DFT results

Nb<sub>2</sub>Co<sub>2</sub>InSb [I-42d] / r²SCAN shifted to the HSE06 gap / refractive index at 589 nm (across c): 7.44 / refractive index at 589 nm (along c): 7.48
LiZnNiF6 [P42nm] / DFT-HSE06 / calculated least direct gap: 2.78 eV